r²SCAN gives cubic LiCaBi (F-43m) a unit cell volume of 376.8 Å³ and a number of atoms in the cell of 12. PBE gives Cd2SbI (P4/mmm) a unit cell volume (4 atoms) of 120.4 Å³. vdW-DF3-opt1 gives layered antiperovskite Li<sub>7</sub>O<sub>2</sub>Br<sub>3</sub> (I4/mmm) a unit cell volume of 328.1 Å³ and a number of formula units Z of 2. r²SCAN gives La2MgMnO6 (R-3) a unit cell volume (hexagonal axes, Z = 3) of 348.9 Å³. r²SCAN gives hexagonal CeTa<sub>3</sub>S<sub>6</sub> (P6<sub>3</sub>22) a unit cell volume (Z = 2) of 422.0 Å³ and a volume per atom of 21.10 Å³. EAM (force field) predicts that tetragonal CoPt<sub>7</sub> (I4/mmm) has a unit cell volume of 232.0 Å³ and a number of formula units Z of 2. r²SCAN predicts that Zn3Cd2S4Se (Cm) has a unit cell volume (20 atoms) of 447.2 Å³. r²SCAN predicts that orthorhombic MgNiSi (Pnma) has a unit cell volume (12 atoms) of 168.7 Å³ and a volume per atom of 14.06 Å³.